Simulation summary

Within DFT (r2SCAN), monoclinic Tb3Si2S8I (C2/c) is found to have an elastic constant C11 of 87.2 GPa, an elastic constant C12 of 41.8 GPa, an elastic constant C13 of 33.6 GPa, an elastic constant C22 of 83.9 GPa, an elastic constant C23 of 50.7 GPa and an elastic constant C33 of 112 GPa.

monoclinic Y6Bi3TeSe2 (C2/m) was studied in r2SCAN+rVV10, where its heat of formation equals -1.49 eV/atom.

Within DFT (r2SCAN), tetragonal MgPd15Bi4 (P4/mmm) is found to have a mean imaginary part of the interband dielectric function from 800 to 2500 nm of 41.

Within DFT (r2SCAN), Sc4MnRh6Si6 (Im-3m) (no spin) is found to have a volume per atom of 14.9 Å3/atom.

monoclinic Cd5S3Se2 (Cm) was studied in rSCAN (remark: doubtful: it includes the strain energy of another functional's geometry), where its heat of formation equals -0.77 eV/atom.

a (110)-oriented tetragonal Sc5Ru4Rh surface (P4/mmm) (6.7 Å thin film) was studied in DFT-PBEsol, where its work function Φ equals 4.29 eV.

Within DFT (r2SCAN), monoclinic MgZn2TeO6 (C2/c) is found to have a m_e* of 0.33 m_e.

tetragonal YCu3Ga4 (P4/mmm) was studied in DFT (r2SCAN), where its yttrium 4d density of states at the Fermi energy per eV per yttrium atom equals 0.72, its copper 3d density of states at the Fermi energy per eV per copper atom equals 0.10, its gallium 4s density of states at the Fermi energy per eV per gallium atom equals 0.044 and its gallium 4p density of states at the Fermi energy per eV per gallium atom equals 0.34.

brookite (titanium dioxide) was studied in DFT (r2SCAN), where its thermal expansion coefficient along the a axis at 300 K equals 11.5 ppm/°C, its thermal expansion coefficient along the b axis at 300 K equals 3.5 ppm/°C and its α_c(300 K) equals 3.4 ppm/°C. Measurements on TiO2 (Pbca) find a linear thermal expansion coefficient of 11 10⁻⁶/K (brookite, polycrystal).

tetragonal Ba3In2O6 (I4/mmm) was studied in HSE06+BSE, where its binding energy of the lowest Q = 0 exciton equals 0.443 eV.

cubic Ti3Cu2O (P4132) was studied in DFT (r2SCAN) (remark: the magnetic order is undecided), where its magnetization M equals 0.00 μB/atom.

tetragonal Ag2CuAl (P4/mmm) was studied in PET-OMat-S (machine-learned potential), where its heat of formation equals -0.04 eV/atom.

Within DFT (r2SCAN), monoclinic Cu2CdSnSeS3 (Cm) is found to have a theoretical density of 5.04 g cm⁻³, an energy above the lowest-energy combination of other phases of 17 meV/atom and an E_coh per atom of 3.44 eV/atom.

monoclinic Ga2Al2N3As (Cm) was studied in hybrid DFT (HSE06), where its near-Fermi-level density of states (DOS, window half-width ≈ 0.2 eV) equals 0.035 states/eV per atom.

Within r2SCAN with independent particles and HSE06's gap, at long wavelengths, Cs4Sb2IBrCl10 (P4/mmm) (gap: HSE06, wavelength: 1064, thickness: 500) is found to have an independent-particle refractive index in the long-wavelength limit of 2.08 and a Δn(ω→0) in the IPA of 0.240.

Hg2Be3S5 (R3m) was studied in GW (G0W0 from r2SCAN), where its calculated minimum direct band gap equals 1.956 eV.

Within PET-MAD-S 1.6 (machine-learned potential), triclinic CdHg5S2Se4 (P1) (+0.5% (001) biaxial strain) is found to have a frequency of the lowest Γ-point optical mode (negative values denote imaginary frequencies) of 19.33 cm-1.

BaAl2Si2 (I4/mmm) was studied in DFT (r2SCAN), where its ε_2 at 0.5 eV excluding the intraband (Drude) term equals 13, its ε_2 at 0.75 eV excluding the intraband (Drude) term equals 11, its ε_2 at 1 eV excluding the intraband (Drude) term equals 9.1, its ε_2 at 1.25 eV excluding the intraband (Drude) term equals 8.0, its ε_2 at 1.5 eV excluding the intraband (Drude) term equals 7.4 and its ε_2 at 2 eV excluding the intraband (Drude) term equals 12.

A vacant Si site in kesterite Ag2ZnSiSe4 was studied in r2SCAN with HSE06 band edges (remark: further charges may be stable), where its ε(-2/-1) − E_v equals 1.34 eV, its E_c − ε(-2/-1) equals 0.63 eV, its ε(-3/-2) − E_v equals 1.68 eV and its E_c − ε(-3/-2) equals 0.29 eV.

tetragonal GaCrTaO6 (P42nm) was studied in r2SCAN+U, where its unsigned on-site spin magnetic moment (Cr, w/ SOC) equals 1.77 μB and its total spin magnetic moment with spin-orbit coupling equals 2.00 μB per formula unit.

Within r2SCAN + spin-orbit coupling, trigonal CsTlCeCl6 (P-31c) is found to have a hole-band spin splitting of 0.00 meV, an α (VB spin splitting) of 0.00 eV Å, an energy separation of the spin-split conduction bands of 0.00 meV and a k-linear conduction-band spin-splitting coefficient of 0.00 eV Å.

Within r2SCAN with spin-orbit coupling, tetragonal Pd3SeS2 (P42/mmc) is found to have an E_inv (r2SCAN, negative for inverted bands) of -0.14 eV.

Holes in Sr2Bi2O5 (Pnma) was studied in r2SCAN + spin-orbit coupling, where its thermoelectric power (TEP) at 300 K with doping of 1e+18 per cubic centimetre equals 643 μV/K, its thermoelectric power (TEP) at 300 K with doping of 1e+19 per cubic centimetre equals 445 μV/K, its thermoelectric power (TEP) at 300 K with doping of 1e+20 per cubic centimetre equals 248 μV/K and its thermoelectric power (TEP) at 300 K with doping of 1e+21 per cubic centimetre equals 85 μV/K.

Within DFT (r2SCAN), HfNi2Ga on diamond(110) is found to have an interfacial energy per unit area (γ_int) of 3.53 J/m^2.